With r²SCAN, we obtain for monoclinic Ag2Rh3O8 in C2/m a free-carrier plasma frequency of 1.18 eV, a Fermi velocity v_F (rms) of 1.12 ×10⁵ m/s, a ρ_0λ product of 43.5 ×10⁻¹⁶ Ω m², a smallest intraband plasma frequency of 1.05 eV, a ħω_p (max) of 1.33 eV and a resistivity–mean free path product along the best axis of 36.7 ×10⁻¹⁶ Ω m².
Calculations on tetragonal Fe2NiSi in I4/mmm with r²SCAN yield a free-carrier plasma frequency of 5.69 eV, a Fermi velocity v_F (rms) of 6.45 ×10⁵ m/s, a ρ_0λ product of 10.6 ×10⁻¹⁶ Ω m², a smallest intraband plasma frequency of 5.50 eV, a ħω_p (max) of 6.06 eV and a resistivity–mean free path product along the best axis of 10.2 ×10⁻¹⁶ Ω m².